First-principles data

| formula | symmetry | functional | result |
|---|---|---|---|
| Sn₂Ba | Imma, #74 | HSE06 hybrid DFT | unit cell volume (Z = 4) 406.6 Å³ |
| SnRbCsO₂ | P2₁/m, #11 | r2SCAN+rVV10 | cell volume 258.0 Å³; number of atoms in the cell 10 |
| NiCoMg | Amm2, #38 | r2SCAN meta-GGA | volume of the unit cell (Z = 8) 311.8 Å³ |
| Ga₂Pd₂Sm | I4/mmm, #139 | r2SCAN meta-GGA | cell volume (Z = 2) 186.2 Å³; volume per atom 18.62 Å³ |